First-principles data

r²SCAN gives Zn16NiSc2 (R3m) an unscreened plasma energy of the conduction electrons of 3.51 eV, a minimum unscreened plasma energy over polarizations of 3.32 eV, an energy of the lowest plasmon mode of 13.00 eV, a localised surface plasmon Q factor (−ε_1/ε_2) for 633 nm light of 0.03, a solar energy absorption of an opaque layer of 36 % and a luminous transmittance of a 10 nm thick film of 21 %.
r²SCAN gives Pd2RhNb (P4/mmm) a K_0 of 234 GPa.
r²SCAN predicts that Au2MgCaBa (I-4m2) has a Drude plasma energy ħΩ_p of 3.77 eV, a √⟨v_F²⟩ of 4.80 ×10⁵ m/s, a ρ·λ of 18.5 ×10⁻¹⁶ Ω m², a minimum plasma frequency of 3.66 eV, a maximum plasma frequency of 3.82 eV and a best-axis ρλ of 17.8 ×10⁻¹⁶ Ω m².
r²SCAN+rVV10 gives Ba6Rb2Sb5HO (I4/mcm) a V_zz(Rb) of 1.94 ×10²¹ V/m², a η of the EFG at Rb of 0.60, an abs(C_Q) for Rb of 6.26 MHz, a highest-frequency Rb NQR line of 3.31 MHz, a V_zz(O) of -0.43 ×10²¹ V/m² and a η of the EFG at O of 0.00.
r²SCAN gives SnCuF6 (P-1) a ΔE_hull of 0.0 meV/atom, a cohesive energy per atom of 3.93 eV atom⁻¹, a theoretical density of 4.68 g/cm³ and a spin-orbit-corrected formation energy per atom of -2.373 eV atom⁻¹.
r²SCAN+rVV10 gives TaAuTl2S4 (Fddd) a nearest-neighbour bond length d(Ta–S) of 2.29 Å, a nearest-neighbour bond length d(Au–S) of 2.53 Å and a nearest-neighbour bond length d(Tl–S) of 3.22 Å.
r²SCAN with spin–orbit coupling gives negative charge carriers (e⁻) in Nb7LaO12 (P2_1/c) (remark: The undoped crystal's own electrons and holes change the coefficient by 10 μV/K or more up to 10¹⁹ per cm³ at 600 K and up to 10²⁰ at 900 K, and the second set's often at heavier doping and lower temperature too. Those values hang on the gap, and on giving electrons and holes the same relaxation time. r2SCAN usually makes a gap too narrow. In the DFT code and without spin-orbit coupling, HSE06 gives these bands a gap of 1.21 eV) a peak thermoelectric power factor per relaxation time at 300 K of 5.1 ×10¹⁰ W/(m K² s), a peak thermoelectric power factor per relaxation time at 600 K of 5.8 ×10¹⁰ W/(m K² s) and a peak thermoelectric power factor per relaxation time at 900 K of 5.6 ×10¹⁰ W/(m K² s).
r²SCAN with spin–orbit coupling predicts that Rh5Fe4Mg (P4/mmm) has a magnetization due to electron spin of 1.54 T.
HSE06 predicts that Bi2CdGeO6 (Pbcn) has a calculated minimum vertical gap between the valence and conduction bands of 3.16 eV, a calculated band gap with SOC of 2.97 eV and a calculated SOC-corrected minimum direct gap of 2.97 eV.
r²SCAN with spin–orbit coupling predicts that CrAg2TlF8 (P2/m) has a MAE/V of 0.056 MJ/m³ and a MAE of 0.064 meV per magnetic atom.
r²SCAN gives Au2Ag3Pd4 (C2/m) a volume per atom of 16.2 Å3/atom.
r²SCAN gives Ag2SnAsS4 (P1) a mean atoms-in-molecules (AIM) charge on Ag of 0.48 e, a mean atoms-in-molecules (AIM) charge on Sn of 1.21 e, a mean atoms-in-molecules (AIM) charge on As of 0.86 e and a mean atoms-in-molecules (AIM) charge on S of -0.76 e.
r²SCAN predicts that a (10-10) slab of langasite-type SnGa5La3O14 (outermost layer O, subsurface GaO, from the bulk band edges) has a surface ionization potential (IP) of 7.01 eV.
PBEsol gives BaN4 (I4/mmm) (wavelength: 532, thickness: 10) a ΔR between polarizations at 532 nm of 26 points.
r²SCAN with spin–orbit coupling gives Cu2PtMn (I-4m2) a MAE/V of 2.34 MJ/m³ and a MAE of 0.77 meV per magnetic atom.
r²SCAN+rVV10 gives CH5NTeZn (Pbca) a m*_h,a of 0.77 m0 and a m_h* (∥ c) of 1.4 m0.
r²SCAN+rVV10 gives Ba2ZnBi2(011)/MoO3(100) a work per unit area to separate the interface into two free surfaces of 1.63 J/m^2, a minimum interfacial distance of 2.05 Å and an interface dipole (ID) of -2.62 eV.
r²SCAN+U gives Ca3Mn(SO4)2(OH)6·3H2O (P6_3/mmc) a ΔE_hull of 0.0 meV/atom and a theoretical density of 2.58 g/cm³. In the lab, Ca3Mn(SO4)2(OH)6(H2O)3 (despujolsite, P-62c) shows a density of 2.46 g/cm³ (measured specific gravity).
r²SCAN gives Be3P2 (P42/nmc) (at 300 K) a lattice thermal conductivity κ_L in the a direction of 20 W/m-K, a lattice thermal conductivity along [010] of 20 W/m-K and a lattice thermal conductivity along the c axis of 15 W/m-K.
r²SCAN predicts that Sc2SeS2 (Immm) (temperature: 600 K) has a median phonon mean free path for heat conduction of 16 nm, a v_median of heat-carrying phonons of 2.9 km/s and a median lifetime of heat-carrying phonons of 5.6 ps.
the study of a defect (r²SCAN+rVV10, against HSE06's band edges, with one trapped carrier's self-interaction removed) predicts that P on the S site (PS) in HfBaLi2S4 (I-42m) has a mid-gap defect formation energy in the most favourable chemical-potential limit of 1.49 eV.
r²SCAN predicts that NiFe2P (I-4) has a largest atomic magnetic moment of 2.71 Bohr magnetons, a μ_0M of 1.26 T, an absolute spin polarisation at the Fermi level of 48 % and an energy gain of the FM state over the most stable alternative spin configuration of 31 meV per magnetic atom.
r²SCAN gives ZnCuNi14 (Amm2) a mean atoms-in-molecules (AIM) charge on Ni of -0.02 e, a mean atoms-in-molecules (AIM) charge on Cu of 0.00 e and a mean atoms-in-molecules (AIM) charge on Zn of 0.31 e.
r²SCAN gives AgK6F12 (R-3) a mean atoms-in-molecules (AIM) charge on K of 0.90 e, a mean atoms-in-molecules (AIM) charge on Ag of 1.57 e and a mean atoms-in-molecules (AIM) charge on F of -0.58 e.
r²SCAN with spin–orbit coupling predicts that CrGaF6 (R-3) has a m_orb(Cr) for M ∥ c of -0.028 Bohr magnetons and an orbital moment per Cr atom (M ∥ a) of -0.028 Bohr magnetons.
r²SCAN gives Sn2Ta3Ti3 (R32) an abs(C_Q) for Ta of 862 MHz, a highest-frequency Ta NQR line of 183 MHz, a V_zz(Sn) of 0.35 ×10²¹ V/m² and a η of the EFG at Sn of 0.00.
r²SCAN with HSE06 band edges predicts that S on the F site (SF) in CuBaSF (P4/nmm) (at the chemical potential limit most favorable to the defect) (remark: further charges may be stable) has a defect formation enthalpy with the Fermi energy at midgap of 2.05 eV.
r²SCAN gives FeYSi2 (P2_1/m) (remark: metallic, and in good metals electrons carry most of the heat) a Pugh's ratio B/G of 1.36, a longitudinal acoustic velocity of 6.31 km/s, a shear-wave speed c_s of 3.84 km/s, an average elastic wave velocity v_m of 4.24 km/s, a characteristic Debye temperature Θ of 498 K and a minimum lattice contribution to the thermal conductivity of 1.2 W/m-K.
PBEsol gives Mg7ZnGe4 (P-43m) a ΔH_f of -0.23 eV atom⁻¹.
r²SCAN predicts that SnSbO4 (I4_1md) has a ρλ figure of merit along the worst transport axis of 150 ×10⁻¹⁶ Ω m².
HSE06 predicts that PdHg2Rb2Br8 (C2/m) has a high-frequency dielectric constant of 3.77, a refractive index (RI) of 1.94, a birefringence Δn of 0.242, a normal-incidence reflectance below the band gap of 0.102 and an electronic polarisability of 46.3 Å³ per formula unit.
r²SCAN gives Bi2InZr4 (I-42d) a V_zz(Zr) of 3.07 ×10²¹ V/m², a η of the EFG at Zr of 0.83, an abs(C_Q) for Zr of 13.1 MHz, a highest-frequency Zr NQR line of 3.56 MHz, a V_zz(In) of 0.16 ×10²¹ V/m² and a η of the EFG at In of 0.00.